DFT results

## In2Ga3As5 (Imm2)
PET-OMat-S (machine-learned potential) results
conventional cell volume: 521.0 Å³
number of formula units Z: 2

## Ce₃BiO₄Cl₄ (#25)
r2SCAN+U results
conventional cell volume (Z = 1): 229.6 Å³
volume per atom: 19.13 Å³

## Ti2AgAl3 (Cmmm)
r2SCAN+SOC results
conventional cell volume (Z = 2): 192.2 Å³

## CsBe2Cl5 (C2)
DFT-PBEsol results
conventional cell volume (16 atoms): 401.8 Å³